Computed values

Task: estimate the WC result for TaW₂Ti [#12].
Answer: N(E) within ~0.2 eV of EF 1.145 states/eV per atom and average Fermi velocity 4.423 10⁵ m/s

Q: What does PBEsol+D3 give for AuCu₂SbS₄ [#121] (+2% strain along [001], no Poisson relaxation)?
A: The N(E) within ~0.2 eV of EF is 0.190 states/eV per atom.

Task: estimate the r2SCAN result for the (1 1 0) facet of ordered Hf₁.₅Zr₀.₅Co [#26] (d_slab = 7.6 Å).
Answer: N(E) within ~0.2 eV of EF 0.800 states/eV per atom

Task: estimate the PBEsol result for Cu₂AlSi₂ [#164].
Answer: N(E) within ~0.2 eV of EF 0.345 states/eV per atom

Q: What does PBEsol give for TaWN₂ [#44]?
A: The N(E) within ~0.2 eV of EF is 0.344 states/eV per atom, the modulus of rigidity (Hill average) is 223.0 GPa, the Hill-averaged Young's modulus is 560.5 GPa, the Poisson's ratio (Hill) is 0.257, the polycrystalline longitudinal sound velocity is 6.568 km/s and the transverse wave speed cT in a polycrystalline solid is 3.758 km/s.

Task: estimate the HSE06 result for Cu₃InC [#221].
Answer: N(E) within ~0.2 eV of EF 0.254 states/eV per atom

Q: What does HSE06 give for V₄GaGe [#123]?
A: The N(E) within ~0.2 eV of EF is 0.410 states/eV per atom, the modulus of rigidity (Hill average) is 93.81 GPa, the Hill-averaged Young's modulus is 241.7 GPa, the elastic modulus C11 is 285.7 GPa, the elastic modulus C12 is 165.8 GPa and the elastic modulus C13 is 121.4 GPa.

Q: What does PBEsol give for a slab cut parallel to the (110) plane of TmTl (thickness of about 11 Å, with substitution of the outermost Tl by Zn)?
A: The N(E) within ~0.2 eV of EF is 4.846 states/eV per atom, the spin polarization ratio near the Fermi energy is -90.07 % and the max. atomic spin moment ms is 1.252 Bohr magnetons.

Task: estimate the PBEsol result for Co2ZnSn [Fm-3m].
Answer: N(E) within ~0.2 eV of EF 0.681 states/eV per atom, average Fermi velocity 2.913 10⁵ m/s, spin polarization ratio near the Fermi energy 31.09 %, modulus of rigidity (Hill average) 44.69 GPa, Hill-averaged Young's modulus 123.6 GPa and elastic modulus C11 190.0 GPa

Task: estimate the rev-vdW-DF2 result for the (10-10) facet of Pd₂Ga₂Al [#164] (d_slab = 11.0 Å).
Answer: N(E) within ~0.2 eV of EF 0.394 states/eV per atom

Q: What does LDA give for a slab cut parallel to the (110) plane of Y₂ZnIn (thickness of about 10 Å, with substitution of the outermost In by Pb)?
A: The N(E) within ~0.2 eV of EF is 0.681 states/eV per atom.

Task: estimate the PBEsol result for CuFe₃PtNi [#6].
Answer: N(E) within ~0.2 eV of EF 0.886 states/eV per atom, spin polarization ratio near the Fermi energy -54.40 % and max. atomic spin moment ms 2.606 Bohr magnetons

Q: What does r2SCAN give for NbRuSi [#129]?
A: The N(E) within ~0.2 eV of EF is 0.695 states/eV per atom, the direction-averaged Drude plasma frequency is 4.224 eV, the ab-plane unscreened plasma frequency is 4.670 eV, the bare c-axis plasma frequency ωp,c is 3.148 eV, the bulk resistivity × MFP, directional mean is 10.86 10⁻¹⁶ Ω m² and the product of resistivity and electron mean free path in the ab plane is 9.248 10⁻¹⁶ Ω m².

Q: What does r2SCAN give for La₂Y₃ [#166]?
A: The N(E) within ~0.2 eV of EF is 1.239 states/eV per atom.

Q: What does r2SCAN give for the (110) surface of BaPtPdAl2 [Cmme] (8.9 Å film)?
A: The N(E) within ~0.2 eV of EF is 0.478 states/eV per atom.

Task: estimate the SOGGA result for Cu5Sn [R32].
Answer: N(E) within ~0.2 eV of EF 0.282 states/eV per atom

Q: What does r2SCAN+rVV10 give for Ag2In [Fd-3m]?
A: The N(E) within ~0.2 eV of EF is 0.319 states/eV per atom.

Task: estimate the LDA (VWN) result for Pt₃Au₂ [#164] ((11-20) in-plane biaxial strain of +3%, no out-of-plane cell relaxation).
Answer: N(E) within ~0.2 eV of EF 1.025 states/eV per atom

Task: estimate the LDA+SOC result for Ti6AgGe [P-6m2] (remark: doubtful: the average over energy may be far from the value at the Fermi level itself, and can even change the other way).
Answer: N(E) within ~0.2 eV of EF 1.169 states/eV per atom

Task: estimate the LDA result for Sc₂InN [#166] (+2% uniaxial strain parallel to [0001]).
Answer: N(E) within ~0.2 eV of EF 0.543 states/eV per atom and average Fermi velocity 4.318 10⁵ m/s

Task: estimate the r2SCAN result for orthorhombic Ag₃Sn (under biaxial strain of +1% in the (100) plane).
Answer: N(E) within ~0.2 eV of EF 0.276 states/eV per atom, E_strained − E_unstrained 1.412 meV atom⁻¹ and average in-plane stress (tensile positive) 1.100 GPa

Q: What does PBEsol give for NiPt2Cu4 [R3m]?
A: The N(E) within ~0.2 eV of EF is 0.766 states/eV per atom, the spin polarization ratio near the Fermi energy is -38.39 % and the max. atomic spin moment ms is 0.587 Bohr magnetons.

Task: estimate the r2SCAN+rVV10 result for the (100) surface of YCoSi [P4/nmm] (9.8 Å film).
Answer: N(E) within ~0.2 eV of EF 0.539 states/eV per atom

Task: estimate the SCAN+rVV10 result for BaPdAlGa [#160].
Answer: N(E) within ~0.2 eV of EF 0.729 states/eV per atom and average Fermi velocity 3.844 10⁵ m/s

Task: estimate the PBEsol result for RhAl2Cu2 [P4/m] (-1.5% biaxial strain in the (001) plane).
Answer: N(E) within ~0.2 eV of EF 0.421 states/eV per atom

Q: What does HSE06 give for HfGe [Pnma]?
A: The N(E) within ~0.2 eV of EF is 0.163 states/eV per atom.

Task: estimate the r2SCAN result for PuCo₂ [#227].
Answer: N(E) within ~0.2 eV of EF 2.061 states/eV per atom, spin polarization ratio near the Fermi energy 29.94 % and max. atomic spin moment ms 4.458 Bohr magnetons

Task: estimate the PBEsol result for NiGe [P213] (remark: doubtful: the average over energy may be far from the value at the Fermi level itself, and can even change the other way).
Answer: N(E) within ~0.2 eV of EF 0.426 states/eV per atom

Task: estimate the PBEsol result for Ni₂CuAl₃ [#65].
Answer: N(E) within ~0.2 eV of EF 0.272 states/eV per atom, modulus of rigidity (Hill average) 70.24 GPa, Hill-averaged Young's modulus 183.9 GPa, Poisson's ratio (Hill) 0.309, polycrystalline longitudinal sound velocity 6.502 km/s and transverse wave speed cT in a polycrystalline solid 3.419 km/s

Q: What does HSE06 give for a slab cut parallel to the (101) plane of VMo₄Si₃ (roughly 11 angstroms thick, using the ordered phase's crystallographic axes, outermost molybdenum atoms replaced by niobium)?
A: The N(E) within ~0.2 eV of EF is 0.541 states/eV per atom.

Task: estimate the PBEsol result for NiPtAl₂ [#123] (lattice parameters set to RhPtAl₂ values).
Answer: N(E) within ~0.2 eV of EF 0.471 states/eV per atom, average Fermi velocity 6.063 10⁵ m/s and max. atomic spin moment ms 0.000 Bohr magnetons

Q: What does v2-sregTM give for Ti₂CoPd₂Si₄ [#164] (+1.6% strain along [11-20], no Poisson relaxation)?
A: The N(E) within ~0.2 eV of EF is 0.607 states/eV per atom.